| Compound | Space group | Functional | Result |
|---|---|---|---|
| GaIn2PSb2 | P3m1 | MACE-MPA-0 (machine-learned potential) | volume of the conventional unit cell 367.8 Å³; number of atoms in the cell 12 |
| ordered BaSn0.5Ge0.5O3 | P4/mmm | HSE06 | unit cell volume (10 atoms) 129.8 Å³ |